Simulation summary

Task: estimate the r²SCAN+U result for MnSbF$_4$ (I4$_1$/amd).
Answer: calculated direct-gap volume deformation potential a$_V$ 1.77 eV, logarithmic derivative of the magnetic moment with respect to volume 0.35 and inverse volume compressibility 62.3 GPa